{"compound": "SrGeO₃", "space_group": "P2₁/c", "method": "DFT (r2SCAN)", "elastic constant (C11) [GPa]": 85.9, "elastic constant (C12) [GPa]": 37.4, "elastic constant (C13) [GPa]": 54.6, "elastic constant (C22) [GPa]": 106, "elastic constant (C23) [GPa]": 46.0, "elastic constant (C33) [GPa]": 170}
{"compound": "SmMn2", "space_group": "Cmcm", "method": "DFT (r2SCAN)", "bulk modulus [GPa]": 51}
{"compound": "Na₂Al₂Si₃O₁₀·2H₂O", "space_group": "Fdd2", "method": "hybrid DFT (HSE06)", "electronic permittivity": 2.16, "refractive index": 1.47, "birefringence": 0.012, "reflectance below the gap": 0.036, "electronic polarisability [Å³ per formula unit]": 18.6, "experiment": "refractive index 1.48 (natrolite, mean of principal indices), size of the birefringence 0.013 (natrolite, at 589 nm)"}
{"compound": "NH₄NaMnP₂O₇·3H₂O", "space_group": "Cc", "method": "r2SCAN+U", "mean spins with what they induce (Mn) [μB]": 5}
{"compound": "Zn4SSeTe2", "space_group": "I-42m", "method": "hybrid DFT (HSE06)", "computed band gap [eV]": 2.00}
{"compound": "bismuth zinc oxide (Bi₂ZnO₄)", "space_group": "C2/m", "method": "r2SCAN+rVV10", "electrons per atom (filled shells, O 2p)": 5.1, "band centre from the valence band top (filled shells, O 2p) [eV]": -2.93}
{"compound": "calcium hafnium titanium phosphide (Ca₂HfTiP₄)", "space_group": "P2/m", "method": "DFT (r2SCAN)", "states at Fermi level with spin-orbit coupling [per eV per atom]": 0.15, "cohesive energy with spin-orbit coupling [eV/atom]": 4.89}
{"compound": "CaAg2GeS4", "space_group": "I222", "method": "DFT (PBEsol)", "remark": "doubtful: the gap is so narrow that the bands may be crossed or inverted", "computed band gap [eV]": 0.11}
{"compound": "francium thallium chloride (FrTl₂Cl₃)", "space_group": "I4/mmm", "method": "r2SCAN+rVV10", "electrons per atom (filled shells, Tl 6s)": 1.9, "band centre from the valence band top (filled shells, Tl 6s) [eV]": -3.39, "electrons per atom (filled shells, Tl 6p)": 0.7, "electrons per atom (filled shells, Cl 3p)": 5.6, "band centre from the valence band top (filled shells, Cl 3p) [eV]": -1.52}
{"compound": "a-Ta₂O₅-ZrO₂-Y₂O₃-Sc₂O₃ (molar ratio 26.2:46.2:15.4:12.3)", "method": "r2SCAN+rVV10", "remark": "a learned potential made the glass", "mean Born charge (O) [e]": -2.48, "mean Born charge (Sc) [e]": 3.84, "mean Born charge (Ta) [e]": 5.73, "mean Born charge (Y) [e]": 3.97, "mean Born charge (Zr) [e]": 5.17}
{"compound": "chromium zirconium titanium oxide (CrZrTiO₆)", "space_group": "P4₂nm", "method": "r2SCAN+U", "computed least direct gap [eV]": 0.52}
{"compound": "Cu₃PSe₄", "space_group": "I4̄2m", "method": "r2SCAN+SOC", "remark": "The undoped crystal's own electrons and holes change the coefficient by 10 μV/K or more up to 10¹⁸ per cm³ at 300 K, up to 10¹⁹ at 600 K and up to 10²⁰ at 900 K, and the second set's often at heavier doping and lower temperature too. Those values, of which some even have their sign reversed, hang on the gap, and on giving electrons and holes the same relaxation time. r2SCAN usually makes a gap too narrow. HSE06 gives these bands a gap of 0.89 eV", "undoped Seebeck coefficient with scattering by density of states (300 K) [μV/K]": -269, "undoped Seebeck coefficient with scattering by density of states (600 K) [μV/K]": -187, "undoped Seebeck coefficient with scattering by density of states (900 K) [μV/K]": -134}
{"compound": "Ti₂InN(0001)/ScS(100)", "method": "r2SCAN+rVV10", "work of separation [J/m²]": 2.47, "shortest distance across [Å]": 2.52, "contact potential [eV]": 2.13}
{"compound": "scandium chromium telluride (ScCr₂Te₄)", "space_group": "C2/m", "method": "r2SCAN+rVV10", "elastic constant (C46) [GPa]": 2.1}
{"compound": "In₅.₃₃₃Sc₀.₆₆₇WO₁₂", "space_group": "R3̄", "system": "configurationally random alloy", "method": "DFT (r2SCAN)", "mixing energy [meV/atom]": 6.0, "interaction parameter [eV per shared site]": 0.193, "density [g/cm³]": 7.28, "volume above Vegard's law [%]": 0.1}
{"compound": "Ga₄AlP₂Sb₃", "space_group": "Cm", "method": "PET-MAD-S 1.6 (machine-learned potential)", "elastic Debye temperature [K]": 310.9}
{"compound": "scandium aluminum oxide (Sc₄Al₄O₁₁)", "space_group": "P1", "method": "r2SCAN+rVV10", "density [g/cm³]": 4.19, "energy above competing phases [meV/atom]": 84, "cohesive energy [eV/atom]": 6.78}
{"compound": "sulvanite-type Cu₃VTe₄", "system": "Cu-site vacancy (v_Cu), in the growth regime where the defect forms most readily", "method": "r2SCAN+rVV10 with HSE06 band edges", "formation energy with Fermi level in mid gap [eV]": 0.51}
{"compound": "InB3O6", "space_group": "C2", "system": "holes", "method": "r2SCAN+SOC", "Seebeck coefficient at 300 K (doping 1e+18 per cm³) [μV/K]": 635, "Seebeck coefficient at 300 K (doping 1e+19 per cm³) [μV/K]": 437, "Seebeck coefficient at 300 K (doping 1e+20 per cm³) [μV/K]": 245, "Seebeck coefficient at 300 K (doping 1e+21 per cm³) [μV/K]": 87}
{"compound": "AlAs/ZnSe heterostructure, strained to GaAs (110)", "method": "HSE06+SOC", "hole barrier from the first layer into the second [eV]": 0.528, "computed first layer's gap [eV]": 1.969, "computed second layer's gap [eV]": 2.318, "experiment": "the interface of ZnSe with AlAs: valence band offset 0.4 eV (AlAs's edge is the higher)"}
{"compound": "intermetallic Pd₇Au₃In", "space_group": "P1", "method": "DFT (r2SCAN)", "states at Fermi level with spin-orbit coupling [per eV per atom]": 0.44}
{"compound": "Ba2AgUO6", "space_group": "C2/m", "method": "DFT (r2SCAN)", "magnetic moment [μB per atom]": 0.00}
{"compound": "potassium scandium neptunium telluride (K₃Sc₂NpTe₆)", "space_group": "C2/m", "method": "r2SCAN+rVV10 shifted to the HSE06 gap", "refractive index at 589 nm (perpendicular to the ab plane)": 2.69, "refractive index at 589 nm (at 4° from a)": 3.28, "refractive index at 589 nm (at 4° from b)": 3.57}
{"compound": "rubidium scandium indium telluride (RbScInTe₃)", "space_group": "P2₁/m", "method": "r2SCAN+rVV10", "volume [Å³ per atom]": 34.7}